Calculated properties

formula & space group & case & functional & result \\
\hline
NaRbTeBr$_{6}$ & P312, #149 & - & PBEsol+D4 & bulk modulus 10 GPa \\
Ni$_{6}$Fe & R$\bar{3}$, #148 & (11$\bar{2}$0) surface plane, 9.8 Å thick film & PBEsol & magnetic moment 0.9 μB/atom \\